First-principles data

* Cr23C6 (Fm-3m): optB86b-vdW total magnetic moment 0.00 μB per formula unit
* Nb2WCo5Ni4 (Pmm2): PBEsol total spin moment per formula unit 0.18 μB
* Hg2Ni2OF6 (Fd-3m): r2SCAN+rVV10 net magnetic moment per formula unit 0.00 μB
* cupric oxide (P4_2/mmc): PBEsol magnetic moment 0.00 μB/formula unit
* 6R-CaSi2 (R-3m): r2SCAN net magnetic moment 0.00 μB per formula unit
* K2GdInSe4 (I-42m): r2SCAN+rVV10 total spin moment per formula unit 7.00 μB
* Ba3Ir(CN)3 (P6_3/m): r2SCAN magnetic moment 0.00 μB per formula unit
* sodium zinc phosphate (P2_1/c): r2SCAN+rVV10 net moment 0.00 μB per formula unit